{"formula": "BaNbO6ScSr", "sg": "F-43m, No. 216", "xc": "hybrid DFT (HSE06)", "total magnetic moment [μB per formula unit]": 0.00}
{"formula": "Mo4Nb3Ti2", "sg": "P-3m1, No. 164", "xc": "DFT (r2SCAN)", "total magnetic moment [μB per formula unit]": 0.00}
{"formula": "O9Pb3RuTiZr", "sg": "Amm2, No. 38", "xc": "HISS", "remark": "another spin order may be lower", "total magnetic moment [μB per formula unit]": 2.00}
{"formula": "AuLi2Sb", "sg": "F-43m, No. 216", "xc": "r2SCAN+rVV10", "total magnetic moment [μB per formula unit]": 0.00}
{"formula": "Ce2O6ScY", "sg": "P3m1, No. 156", "xc": "LDA (VWN)", "remark": "another spin order may be lower", "total magnetic moment [μB per formula unit]": 2.0}
{"formula": "Mn2TiS4", "sg": "Cm", "xc": "DFT (r2SCAN)", "total magnetic moment [μB per formula unit]": 0.00}
{"formula": "Heusler MnRh2Sn", "sg": "Fm-3m, No. 225", "xc": "PBEsol+SOC", "remark": "other calculations of this phase find no net moment", "total magnetic moment [μB per formula unit]": 4.69}
{"formula": "Ca3AsN", "sg": "Pm-3m", "xc": "r2SCAN+rVV10", "total magnetic moment [μB per formula unit]": 0.00}